First-principles data

crystal	space group	system	measured	method	remark	result
C₂₀H₁₈Fe₃N₄O₁₈	P1̄	-	-	HSE06	-	calculated bandgap 1.77 eV
Ti₃Ni₂Ga₃	P6̄2m	-	-	r2SCAN	-	average imaginary part of the interband relative permittivity (800–2500 nm) 41
MgHfCoGa	F4̄3m	-	-	HSE06	doubtful: a missing or small moment may come from starting with too little spin, or none	formation enthalpy -0.03 eV atom⁻¹
Cs2CaCd2Se4	C2/m	-	-	GLLB-SC	-	calculated bandgap 3.23 eV
NaTl₂AlF₆	Fm3̄m	-	-	r2SCAN	without LO-TO splitting	highest phonon wavenumber at q = 0 (without LO–TO splitting) 553 cm-1
Pt₅Cu₂Si	Pbam	-	-	r2SCAN	-	worst-axis ρ0λ 15.7 ×10⁻¹⁶ Ω m²
Mg₂VO₃(PO₄)	Cm	-	-	r2SCAN	signs depend on the cell's orientation	bare electronic contribution to r11 -2.83 pm/V; bare electronic contribution to r13 1.06 pm/V; bare electronic contribution to r51 1.11 pm/V; bare electronic contribution to r31 -0.20 pm/V; bare electronic contribution to r33 1.28 pm/V; bare electronic contribution to r21 -0.11 pm/V
Yb₂InGe₂	P4/mbm	-	-	r2SCAN+rVV10	-	B0 65 GPa
Mo₃WS₁₂	P4	-	-	r2SCAN+D3(BJ)	-	formation enthalpy -0.52 eV atom⁻¹
Na₄Pm₃ErS₈	R3̄m	-	-	r2SCAN	-	average volume per atom 23.6 Å3/atom
Cs2MnF2Cl4	I4/mmm	neutral F vacancy, 36-atom cell	-	r2SCAN	-	mean outward relaxation of the nearest neighbours around the defect 0.167 angstrom; maximum change in position of a host atom 0.289 angstrom
Ag2BeGeTe4	I-4	-	-	r2SCAN+rVV10	-	formation enthalpy -0.16 eV atom⁻¹
Ti₂TeS₂	P2₁/m	-	-	r2SCAN	-	⟨q_Bader⟩(Ti) 1.60 e; ⟨q_Bader⟩(Te) -0.93 e; ⟨q_Bader⟩(S) -1.13 e
BaLa₂Rh₉	R3̄m	-	-	r2SCAN	-	reflectivity for light of wavelength 450 nm 58 %; reflectivity for light of wavelength 550 nm 63 %; reflectivity for light of wavelength 633 nm 66 %; reflectivity for light of wavelength 650 nm 66 %
NbMnIr₆	P6̄m2	-	-	r2SCAN	-	formation enthalpy -0.42 eV atom⁻¹
LaSnO	P4/nmm	-	-	r2SCAN	-	shear modulus μ 28.5 GPa; tensile modulus 74.8 GPa; Poisson ratio 0.31; crystal density 6.46 g/cc; bulk modulus B 66.8 GPa; universal elastic anisotropy index 1.0
Y₂RhCuGa₄	Amm2	-	-	r2SCAN	-	spectral width of the indefinite-permittivity range 0.00 eV; average imaginary part of the interband relative permittivity (800–2500 nm) 30
InSiTe	R3̄m	interstitial hydrogen, in the growth limit that most favours this defect	-	r2SCAN+rVV10 with HSE06 band edges	-	charge-state +1 formation energy (EF at the VB maximum) 1.36 eV; charge-state -1 formation energy (EF at the VB maximum) 1.96 eV
RhIrZnAl	F-43m	-	-	r2SCAN	-	B0 226 GPa
genthelvite (Zn₄Be₃Si₃O₁₂S)	-	-	-	r2SCAN	without LO-TO splitting	highest phonon wavenumber at q = 0 (without LO–TO splitting) 1014 cm-1
PaHSeCl	R3m	-	-	r2SCAN+rVV10	-	net magnetic moment of the monolayer 1 μB per formula unit; monolayer thickness excluding van der Waals radii 3.58 angstrom; relaxation strain of the exfoliated layer 0.0 %; repeat distance per layer in the bulk 6.55 angstrom; shortest interlayer contact 3.74 angstrom
Pd3Cu12Au	P4/mmm	-	-	r2SCAN	-	Pd 4d orbital occupancy per atom 9.5; band center ε_4d − EF of occupied Pd states -3.01 eV; Cu 3d orbital occupancy per atom 9.8; band center ε_3d − EF of occupied Cu states -2.53 eV; Au 5d orbital occupancy per atom 9.7; band center ε_5d − EF of occupied Au states -5.20 eV
BaAgCuSb₂	P4/nmm	(100) slab, film 4.7 angstroms in thickness	-	PBEsol	-	work function φ 3.68 eV
Ru₅Rh	P6̄m2	(112̄0) slab, film 6.7 angstroms in thickness	-	PBEsol	-	work function φ 4.57 eV
Sc₂CoPt	Fm3̄m	-	-	r2SCAN	-	B0 127 GPa
I-42m NiSi3P4(102) on F-43m ZnS(110)	-	-	-	r2SCAN+rVV10 with HSE06 band edges	-	barrier height for holes going from the film to the substrate 1.93 eV; barrier height for electrons going from the substrate to the film -0.562 eV
dimagnesium silicate (Mg₂SiO₄)	P3̄m1	-	Mg2SiO4 (olivine, Pnma): formation enthalpy -2170.4 kJ/mol, or -3.2135 eV/atom (298.15 K)	AM05	doubtful: it includes the strain energy of another functional's geometry	formation enthalpy -2.76 eV atom⁻¹
GeSiS	P2	-	-	r2SCAN+rVV10	-	average volume per atom 21.5 Å3/atom
Ba₈IrAgAu₂	P2/m	-	-	r2SCAN	metallic, and in good metals electrons carry most of the heat	longitudinal wave velocity 2.28 km/s; transverse sound velocity 1.14 km/s; average acoustic velocity 1.28 km/s; Debye temperature (ΘD) 105 K; minimum lattice thermal conductivity 0.19 W/(m K)
Pb₄SnSe₂Te₃	R3m	pressurized to 2 GPa	-	PBEsol	-	average volume per atom 29.7 Å3/atom
Y₄RuAg	F4̄3m	-	-	r2SCAN	-	number of interstitial electrons per formula unit 0.11
SrPt₃Si	C2/m	-	-	r2SCAN	-	real part of the dielectric function at 633 nm -3.5; imaginary part of the dielectric function at 633 nm 18